First-principles data

Y3Rh7Si4 (C2/m) by DFT (r2SCAN) -> volume per atom 16.1 Å³/atom
LaY4Cu5 (P4/mmm) by DFT (r2SCAN) -> n(Cu 3d) per atom summed over filled states 9.7, band center ε_3d − EF of occupied Cu states -3.13 eV